Computed values

## monoclinic Li3AlSiO5 (P2_1, #4)
r2SCAN+D4 results
unit cell volume (Z = 2): 195.0 Å³

## tetragonal La2NiPtBi2 (P-4m2, #115)
r2SCAN results
unit cell volume (Z = 1): 159.3 Å³

## tetragonal Bi2O2Se (I4/mmm, #139)
r2SCAN+D4 results
unit cell volume: 183.9 Å³
number of atoms in the cell: 10

## tetragonal Ti2Pd5Cu (I4/mmm, #139)
PBEsol results
unit cell volume: 227.0 Å³
number of formula units Z: 2

## cubic Ag3TaSe4 (P-43m, #215)
r2SCAN results
unit cell volume (8 atoms): 241.9 Å³

## tetragonal Zr8TiNbZn2Sb4 (P4_2/mcm, #132)
r2SCAN+rVV10 results
unit cell volume (32 atoms): 653.8 Å³

## Ca2SnSiO4IBr (P-1)
r2SCAN+rVV10 results
unit cell volume: 419.8 Å³
number of formula units Z: 2
volume per atom: 20.99 Å³

## tetragonal NbBi (I4_1md, #109)
PBE results
unit cell volume: 186.2 Å³
number of formula units Z: 4

## rhombohedral Mg2ScN (R-3m, #166)
r2SCAN+SOC results
unit cell volume (hexagonal axes): 210.9 Å³
number of atoms in the cell: 12

## tetragonal La2YGe (P4/mmm, #123)
r2SCAN results
unit cell volume: 111.6 Å³
number of atoms in the cell: 4

## orthorhombic GeS2 (Fdd2, #43)
HSE06+D3 results
unit cell volume (Z = 24): 1765 Å³

## tetragonal Tl2HSBr (P4mm, #99)
HSE06 results
unit cell volume: 139.7 Å³
number of formula units Z: 1

## tetragonal Hg5Zn2S7 (I-4m2, #119)
rev-vdW-DF2 results
unit cell volume: 691.8 Å³
number of atoms in the cell: 28
volume per atom: 24.71 Å³

## triclinic Ba2MoN3 (P-1, #2)
r2SCAN results
unit cell volume (12 atoms): 235.0 Å³

## rock-salt CaO
PET-MAD-S 1.6 (machine-learned potential) results
unit cell volume: 110.5 Å³
number of formula units Z: 4
volume per atom: 13.81 Å³

## rhombohedral PbLaSn2O6 (R32, #155)
PBE results
unit cell volume (hexagonal axes, 30 atoms): 442.1 Å³

## orthorhombic Sr2SnN2 (Cmce, #64)
r2SCAN results
unit cell volume (Z = 8): 807.2 Å³
volume per atom: 20.18 Å³

## MnCo3Ni12 (P4/mmm)
PET-OMat-S (machine-learned potential) results
unit cell volume: 174.9 Å³
number of atoms in the cell: 16

## post-perovskite CaIrO3
r2SCAN, at 300 K with vibrations results
unit cell volume: 228.4 Å³
number of atoms in the cell: 20
volume per atom: 11.42 Å³

## rhombohedral FeLa2BiO6 (R-3, #148)
MACE-MPA-0 (machine-learned potential) results
unit cell volume (hexagonal axes): 445.6 Å³
number of formula units Z: 3

## Sn2CGe (P3m1)
r2SCAN results
unit cell volume: 88.04 Å³
number of formula units Z: 1

## anatase-type ZrO2
r2SCAN results
unit cell volume (12 atoms): 172.6 Å³

## monoclinic Cs2HgGeS4 (C2, #5)
PBEsol results
unit cell volume: 478.9 Å³
number of formula units Z: 2

## K2Na2W3MoO12 (Amm2)
r2SCAN+U results
unit cell volume (80 atoms): 972.0 Å³